Calculated properties

[r2SCAN] ScZrNbMoC4 [P3m1, #156]: cell volume V (8 atoms) = 92.80 Å³
[rVV10] C6H6N2O2S [P-1, #2]: conventional cell volume = 349.2 Å³, number of atoms in the cell = 34
[HSE06] BaAg4Zn [P-6m2]: volume of the conventional unit cell = 137.5 Å³, number of formula units Z = 1
[PBEsol] Zr2CN [R-3m, #166]: unit cell volume (hexagonal axes, Z = 3) = 147.6 Å³
[r2SCAN] Hf3O3N2 [Cmcm, #63]: conventional cell volume (32 atoms) = 446.4 Å³
[SevenNet-l3i5 (machine-learned potential)] BaSrTi2O6 [P4mm, #99]: unit cell volume = 129.0 Å³, number of atoms in the cell = 10, volume per atom = 12.90 Å³
[r2SCAN+rVV10] CuCd2InSe4 [Cm, #8]: unit cell volume = 419.7 Å³, number of atoms in the cell = 16, volume per atom = 26.23 Å³
[HSEsol] AlGeO3 [P-31m, #162]: unit cell volume (10 atoms) = 114.3 Å³
[RPBE] Li2BiAsF12 [P-1]: volume of the unit cell = 218.2 Å³, number of formula units Z = 1
[r2SCAN0] monoclinic Ga2S3 [Cc, #9]: conventional cell volume (20 atoms) = 435.8 Å³
[SCAN+rVV10] C5H7N11O6 [P-1]: cell volume (Z = 2) = 545.3 Å³, volume per atom = 9.402 Å³
[PET-OMat-S (machine-learned potential)] Zn4STe3 [R3m, #160]: volume of the conventional unit cell (hexagonal axes) = 651.7 Å³, number of atoms in the cell = 24
[r2SCAN+rVV10] ScInTe2 [R-3m]: conventional cell volume (hexagonal axes) = 361.3 Å³, number of formula units Z = 3
[HSE06] MgZnHg2S4 [Cm, #8]: volume of the conventional unit cell = 376.9 Å³, number of formula units Z = 2
[r2SCAN] BaYZrPdAu [Cmcm, #63]: volume of the unit cell = 1160 Å³, number of atoms in the cell = 40, volume per atom = 28.99 Å³
[PET-OMat-S (machine-learned potential)] InGa2PSb2 [Imm2, #44]: unit-cell volume = 345.3 Å³, number of formula units Z = 2